crystal & symmetry & method & formation energy [eV per atom] \\
\hline
Cs$_3$NaW$_2$O$_8$ & P$\bar{3}$m1, no. 164 & r2SCAN & -2.36 \\